## PdCoO2 (01-15)/SnF4 (001) interface
r2SCAN+rVV10 results
remark: this method failed a lab check: work of separation
W_sep: 0.76 J m⁻²

## AlAs (110)/Sb2S3 (100) interface
r2SCAN+rVV10 results
W_sep: 0.40 J m⁻²
shortest interfacial contact distance: 2.41 angstrom
potential step due to the interface dipole: 0.74 eV

## Pnma YScO3(001) on P42/mnm SnO2(100)
r2SCAN+rVV10 results
W_sep: 2.91 J m⁻²
shortest interfacial contact distance: 1.99 angstrom
potential step due to the interface dipole: -2.70 eV

## Ta2Si (112)/Cu (111) interface
r2SCAN+rVV10 results
W_sep: 3.63 J m⁻²
shortest interfacial contact distance: 2.42 angstrom
work function of Ta2Si minus that of Cu: -0.882 eV

## CuZn(110) on Mo-ended MoB2(0001) (rhombohedral MoB2 structure)
r2SCAN+rVV10 results
W_sep: 3.85 J m⁻²
min(W_sep, 2γ_metal): 3.23 J m⁻²
Young contact angle θ_Y: 0 deg
interfacial separation: 2.16 angstrom

## AlInN2 (110) [wurtzite (10-10)]/RbF (100) interface, fit 2
r2SCAN+rVV10 results
W_sep: 0.856 J m⁻²
shortest interfacial contact distance: 1.79 angstrom
potential step due to the interface dipole: 2.57 eV

## In(101) on B-ended Mo2B(001) (CuAl2 structure)
r2SCAN+rVV10 results
W_sep: 1.96 J m⁻²
min(W_sep, 2γ_metal): 1.03 J m⁻²
Young contact angle θ_Y: 0 deg
interfacial separation: 1.89 angstrom

## Mo6AgTe6 in bilayer form
r2SCAN+rVV10 results
remark: this method failed a lab check: work of separation
work of separation W_sep: 0.344 J m⁻²

## Lu2O3 (100)/AgYTe2 (001) interface
r2SCAN+rVV10 results
W_sep: 1.67 J m⁻²
shortest interfacial contact distance: 2.10 angstrom
potential step due to the interface dipole: -0.697 eV

## NaCl (100)/CaIn2P2 (10-12) interface
r2SCAN+rVV10 results
W_sep: 0.411 J m⁻²
shortest interfacial contact distance: 2.77 angstrom
potential step due to the interface dipole: -1.54 eV

## Ga (010)/N-terminated ε-TaN-type TaN (11−21)
r2SCAN+rVV10 results
W_sep: 1.92 J m⁻²
min(W_sep, 2γ_metal): 1.92 J m⁻²
Young contact angle θ_Y: 63.2 deg
interfacial separation: 1.33 angstrom

## PdF4 (110)/hexagonal Si3N4 (11-20) interface
r2SCAN+rVV10 results
W_sep: 3.10 J m⁻²
shortest interfacial contact distance: 1.45 angstrom
potential step due to the interface dipole: 1.40 eV

## Pm-3m Sr3BiN(110) on R-3c Al2O3(01-12)
r2SCAN+rVV10 results
W_sep: 1.50 J m⁻²
shortest interfacial contact distance: 1.76 angstrom
potential step due to the interface dipole: -2.27 eV

## P (010)/InGaO3 (10-12) interface
r2SCAN+rVV10 results
W_sep: 0.622 J m⁻²
shortest interfacial contact distance: 1.57 angstrom
potential step due to the interface dipole: -0.907 eV

## Ga (010)/RhSi (001)
r2SCAN+rVV10 results
W_sep: 2.01 J m⁻²
min(W_sep, 2γ_metal): 2.01 J m⁻²
interfacial separation: 1.83 angstrom

## InAs (110)/AlF3 (11-20) interface
r2SCAN+rVV10 results
W_sep: 0.54 J m⁻²
shortest interfacial contact distance: 2.19 angstrom
potential step due to the interface dipole: -1.87 eV

## Ni(111) on BN(0001) (layered boron nitride structure)
r2SCAN+rVV10 results
remark: this method failed its lab check
W_sep: 0.51 J m⁻²
min(W_sep, 2γ_metal): 0.51 J m⁻²
Young contact angle θ_Y: 143 deg
experiment: Ni on BN (cubic): work of adhesion = 0.465 J/m² (polycrystal, liquid metal, high pressure high temperature contact, from solidified droplets, wetting angle)

## Pr2O2Te (102)/Ga2AsP (001) [zincblende (100)] interface, fit 2
r2SCAN+rVV10 results
W_sep: 0.903 J m⁻²
shortest interfacial contact distance: 1.89 angstrom
potential step due to the interface dipole: -1.49 eV

## Mn2NiSe4 in bilayer form
r2SCAN+rVV10 results
remark: this method failed a lab check: work of separation
work of separation W_sep: 0.466 J m⁻²

## SrCu2O2 (100)/Si (110) interface
r2SCAN+rVV10 results
W_sep: 1.52 J m⁻²
shortest interfacial contact distance: 1.70 angstrom
potential step due to the interface dipole: -1.82 eV

## SrO2 (001)/Rb2PaF7 (20-1) interface
r2SCAN+rVV10 results
W_sep: 0.38 J m⁻²
shortest interfacial contact distance: 2.43 angstrom
potential step due to the interface dipole: -0.41 eV

## Fm-3m RbBr(110) on I-42d CuInSe2(110)
r2SCAN+rVV10 results
W_sep: 0.347 J m⁻²
shortest interfacial contact distance: 2.73 angstrom
potential step due to the interface dipole: -1.78 eV

## Pd (111)/rutile-type GeO2 (110)
r2SCAN+rVV10 results
remark: this method failed a lab check: a work of adhesion's change between two substrates
W_sep: 1.19 J m⁻²
min(W_sep, 2γ_metal): 1.19 J m⁻²
Young contact angle θ_Y: 112 deg

## rhombohedral Al2O3 (0001)/TbN (100) interface, fit 2
r2SCAN+rVV10 results
W_sep: 1.86 J m⁻²
shortest interfacial contact distance: 1.86 angstrom
potential step due to the interface dipole: 0.0504 eV